Simulation summary

When B3 N7 Na12 (P1) is calculated with r2SCAN, the enthalpy of formation is -0.45 eV atom⁻¹. We ran HSE06 on Al1 Hg2 Na1 S4 (I-42m) and found that its enthalpy of formation is -0.77 eV atom⁻¹. When Sn2H2Cl4 (P21/c) is calculated with r2SCAN+D3(BJ), the enthalpy of formation is -0.68 eV atom⁻¹. When a random alloy of Cu2MgSiSe2.5S1.5 (Pmn21) is calculated with r2SCAN, the enthalpy of formation is -0.71 eV atom⁻¹. We ran r2SCAN on Sc3 Sn1 Zn2 (Cmmm) and found that its enthalpy of formation is -0.47 eV atom⁻¹. We ran LDA on BaZnAsH (P3m1) (remark: doubtful: it includes the strain energy of another functional's geometry) and found that its enthalpy of formation is -0.77 eV atom⁻¹. We ran r2SCAN+U on O10 Pu4 Y1 (I4/m) and found that its enthalpy of formation is -3.57 eV atom⁻¹. We ran TM on ordered Ta0.5Nb0.5Co3Al2 (I4/mmm) and found that its enthalpy of formation is -0.45 eV atom⁻¹. When Ru2 Si2 Tb1 (I4/mmm) is calculated with r2SCAN, the enthalpy of formation is -0.98 eV atom⁻¹. When Ca1 O1 Zr1 (P-3m1) is calculated with r2SCAN, the enthalpy of formation is -1.79 eV atom⁻¹. When MgBe6C2N2 (R-3m) (no spin) is calculated with r2SCAN, the enthalpy of formation is -0.70 eV atom⁻¹. We ran LDA on ordered Ti0.75Zr0.25 (P-6m2) and found that its enthalpy of formation is 0.05 eV atom⁻¹.